When alpha-zinc phosphide is calculated with PBE+D3, the volume of the unit cell (Z = 8) is 718.8 Å³ and the volume per atom is 17.97 Å³. We ran r²SCAN+SOC on Ag1 Y2 (space group I4/mcm, no. 140) and found that its unit cell volume is 332.8 Å³ and its number of atoms in the cell is 12.